formula; space group; system; method; median free path of the heat carriers [nm]; median group velocity vg of the heat carriers [km/s]; median lifetime of the phonons responsible for heat conduction [ps]
V₂Si₂O₇; P-1; T = 600 K; r²SCAN+U; 9.6; 4.0; 2.1